HgCu2GeSSe3 [No. 8] was studied in PBEsol, where its volume of the unit cell equals 351.2 Å³ and its number of formula units Z equals 2. Cr2Ni8O11 [No. 2] was studied in r2SCAN+U, where its cell volume (Z = 2) equals 398.6 Å³. Hg2Te2Cl [No. 2] was studied in r2SCAN+rVV10, where its conventional cell volume equals 321.2 Å³ and its number of atoms in the cell equals 10. BaGe2Te5 [P1] was studied in r2SCAN+rVV10, where its unit cell volume equals 276.4 Å³ and its number of atoms in the cell equals 8. Within r²SCAN, MgAg4In [C2/m] is found to have a unit cell volume of 218.3 Å³ and a number of atoms in the cell of 12. Within PBEsol, RbK2Br3 [P-3m1] is found to have a unit cell volume (6 atoms) of 219.5 Å³. PbSn2SSeTe [No. 107] was studied in r²SCAN, where its cell volume equals 350.9 Å³ and its number of formula units Z equals 2. Within PBE, IrPt3Si4 [Pm] is found to have a cell volume of 120.7 Å³ and a number of atoms in the cell of 8. Within PBE+D3(BJ), SbVSe4 [P-6m2] is found to have a unit cell volume of 133.8 Å³ and a number of atoms in the cell of 6. rocksalt TlBr was studied in rev-vdW-DF2, where its unit cell volume equals 293.9 Å³, its number of formula units Z equals 4 and its volume per atom equals 36.74 Å³. layered hexagonal MoMgN2 was studied in PET-OMAD-S (machine-learned potential), where its cell volume V equals 76.55 Å³ and its number of atoms in the cell equals 8. Within LAK, ZrAl2BaO6 [No. 123] is found to have a unit cell volume of 107.0 Å³ and a number of atoms in the cell of 10. Within HSE06+D3(BJ), LiH2N [No. 113] is found to have a unit cell volume (8 atoms) of 55.35 Å³. Cu4Ni [No. 84] was studied in PBEsol, where its volume of the conventional unit cell (Z = 4) equals 222.0 Å³ and its volume per atom equals 11.10 Å³. Within AM05, Zr2HfY [No. 25] is found to have a cell volume (4 atoms) of 95.83 Å³. ThRe2SiC [Cmcm] was studied in r²SCAN, where its volume of the conventional unit cell equals 324.0 Å³ and its number of formula units Z equals 4. Within r2SCAN+rVV10, Li2CdSiSe4 [I-4] is found to have a unit cell volume (16 atoms) of 382.2 Å³. Within r²SCAN, WHf4 [No. 87] is found to have a cell volume V (Z = 2) of 209.4 Å³. Hf3Se4Te2 [P3m1] was studied in optPBE-vdW, where its volume of the unit cell (9 atoms) equals 253.3 Å³. ZnMgO2 [No. 160] was studied in PET-OMat-S (machine-learned potential), where its conventional cell volume (hexagonal axes) equals 147.7 Å³ and its number of formula units Z equals 3. Within r²SCAN, Ni8IrCoNb2 [No. 115] is found to have a unit-cell volume of 143.1 Å³, a number of atoms in the cell of 12 and a volume per atom of 11.93 Å³. SnCdAg2S2Se2 [No. 42] was studied in r²SCAN, where its volume of the conventional unit cell (Z = 4) equals 838.9 Å³. Cd2Pb2S3Te [No. 160] was studied in HISS, where its unit-cell volume (hexagonal axes) equals 755.9 Å³ and its number of formula units Z equals 3. Y2S3 [No. 11] was studied in r²SCAN, where its volume of the conventional unit cell (Z = 4) equals 465.0 Å³ and its volume per atom equals 23.25 Å³. Al5ZrC4 [No. 156] was studied in PET-OMAD-S (machine-learned potential), where its unit cell volume equals 125.0 Å³ and its number of formula units Z equals 1. Within PET-OMAD-S (machine-learned potential), GaCdBa [No. 194] is found to have a cell volume of 177.3 Å³, a number of formula units Z of 2 and a volume per atom of 29.56 Å³. Within PBE, NiPdGeSi [No. 26] is found to have a unit-cell volume of 115.2 Å³ and a number of atoms in the cell of 8. Within r²SCAN, Al2La [No. 74] is found to have a unit cell volume of 925.9 Å³, a number of formula units Z of 12 and a volume per atom of 25.72 Å³. Within r2SCAN+rVV10, TlTeI3 [P21/c] is found to have a unit-cell volume (Z = 4) of 806.0 Å³ and a volume per atom of 40.30 Å³. TaTiSiGe [No. 47] was studied in PET-OMat-S (machine-learned potential), where its unit cell volume equals 127.7 Å³, its number of formula units Z equals 2 and its volume per atom equals 15.97 Å³. Within r²SCAN, SnZnRu2 [No. 123] is found to have a unit cell volume of 59.78 Å³, a number of formula units Z of 1 and a volume per atom of 14.94 Å³. Zn2PtGe [No. 194] was studied in MACE-MPA-0 (machine-learned potential), where its unit-cell volume (Z = 2) equals 130.4 Å³.